Simulation summary

SrAgTeI in R-3m
functional: r2SCAN+rVV10
formation energy per atom: -1.25 eV/atom